{"compound": "DyCo(CN)6·4H2O", "space_group": "Cmcm", "method": "r2SCAN+rVV10", "heat capacity at constant volume (50 K) [J/(mol K)]": 73, "heat capacity at constant volume (100 K) [J/(mol K)]": 169, "heat capacity at constant volume (200 K) [J/(mol K)]": 307, "heat capacity at constant volume (298 K) [J/(mol K)]": 385, "heat capacity at constant volume (600 K) [J/(mol K)]": 481, "heat capacity at constant volume (1000 K) [J/(mol K)]": 541}